{"formula": "monoclinic W2SeS3", "sg": "Pm", "case": "S_Se, at the chemical potential limit most favorable to the defect", "xc": "r2SCAN+rVV10 with HSE06 band edges", "formation energy E_f of the defect with charge 0 for a Fermi level at the top of the valence band [eV]": -0.04}